DFT results

Ni₂La₃Si₃ in Cmcm, No. 63 by r2SCAN meta-GGA -> energy above hull (E_hull) 33 meV per atom, atomization energy per atom 5.13 eV atom⁻¹, density of states at the Fermi level 0.53 per eV per atom, unrenormalized Sommerfeld coefficient γ_0 10.08 mJ/(mol K²), volumetric mass density 5.86 g cm⁻³
Fe8Sn in I4/mmm by r2SCAN meta-GGA -> energy above hull (E_hull) 125 meV per atom, atomization energy per atom 4.38 eV atom⁻¹, density of states at the Fermi level 0.69 per eV per atom, unrenormalized Sommerfeld coefficient γ_0 14.58 mJ/(mol K²), volumetric mass density 8.07 g cm⁻³, formation energy with SOC 0.125 eV atom⁻¹
Ir₇Rh₅ in C2/m, No. 12 by r2SCAN meta-GGA -> energy above hull (E_hull) 32 meV per atom, atomization energy per atom 6.42 eV atom⁻¹, density of states at the Fermi level 1.06 per eV per atom, unrenormalized Sommerfeld coefficient γ_0 30.0 mJ/(mol K²), volumetric mass density 18.37 g cm⁻³, formation energy with SOC -0.007 eV atom⁻¹
Al₅AuTi₆ in P2/m, No. 10 by r2SCAN meta-GGA -> energy above hull (E_hull) 0.0 meV per atom, atomization energy per atom 4.60 eV atom⁻¹, density of states at the Fermi level 0.55 per eV per atom, unrenormalized Sommerfeld coefficient γ_0 15.7 mJ/(mol K²), volumetric mass density 5.28 g cm⁻³, formation energy with SOC -0.487 eV atom⁻¹
AlIrFeTa in F4̄3m, No. 216 by r2SCAN meta-GGA -> energy above hull (E_hull) 0.0 meV per atom, atomization energy per atom 6.45 eV atom⁻¹, density of states at the Fermi level 0.28 per eV per atom, unrenormalized Sommerfeld coefficient γ_0 2.60 mJ/(mol K²), volumetric mass density 13.27 g cm⁻³, formation energy with SOC -0.621 eV atom⁻¹
InAuScY in F4̄3m, No. 216 by r2SCAN meta-GGA -> energy above hull (E_hull) 88 meV per atom, atomization energy per atom 4.17 eV atom⁻¹, density of states at the Fermi level 0.55 per eV per atom, unrenormalized Sommerfeld coefficient γ_0 5.20 mJ/(mol K²), volumetric mass density 8.05 g cm⁻³, formation energy with SOC -0.687 eV atom⁻¹
TiMnAs2 in P-3m1 by r2SCAN meta-GGA -> energy above hull (E_hull) 0.0 meV per atom, atomization energy per atom 4.19 eV atom⁻¹, density of states at the Fermi level 0.43 per eV per atom, unrenormalized Sommerfeld coefficient γ_0 4.04 mJ/(mol K²), volumetric mass density 6.02 g cm⁻³
YHf2Co2 in I4/mmm by r2SCAN meta-GGA -> energy above hull (E_hull) 192 meV per atom, atomization energy per atom 5.40 eV atom⁻¹, density of states at the Fermi level 0.58 per eV per atom, unrenormalized Sommerfeld coefficient γ_0 6.80 mJ/(mol K²), volumetric mass density 9.84 g cm⁻³, formation energy with SOC -0.146 eV atom⁻¹
Al₄Pu in Imma, No. 74 by r2SCAN meta-GGA -> energy above hull (E_hull) 2 meV per atom, atomization energy per atom 3.84 eV atom⁻¹, density of states at the Fermi level 0.67 per eV per atom, unrenormalized Sommerfeld coefficient γ_0 7.85 mJ/(mol K²), volumetric mass density 6.22 g cm⁻³, formation energy with SOC -0.326 eV atom⁻¹ [observed: density = 6.02 g/cm³ (UAl4 type, X-ray), formation enthalpy = -181 kJ/mol]
In₃CoLa₃Ge₂ in P6̄2m, No. 189 by r2SCAN meta-GGA -> energy above hull (E_hull) 27 meV per atom, atomization energy per atom 4.18 eV atom⁻¹, density of states at the Fermi level 0.32 per eV per atom, unrenormalized Sommerfeld coefficient γ_0 6.75 mJ/(mol K²), volumetric mass density 7.30 g cm⁻³
YRh5Sb2 in Immm by r2SCAN meta-GGA -> energy above hull (E_hull) 88 meV per atom, atomization energy per atom 5.05 eV atom⁻¹, density of states at the Fermi level 0.66 per eV per atom, unrenormalized Sommerfeld coefficient γ_0 12.40 mJ/(mol K²), volumetric mass density 9.74 g cm⁻³, formation energy with SOC -0.493 eV atom⁻¹
YSc2P3 in P-3m1 by r2SCAN meta-GGA -> energy above hull (E_hull) 19 meV per atom, atomization energy per atom 5.46 eV atom⁻¹, density of states at the Fermi level 0.10 per eV per atom, unrenormalized Sommerfeld coefficient γ_0 1.38 mJ/(mol K²), volumetric mass density 3.73 g cm⁻³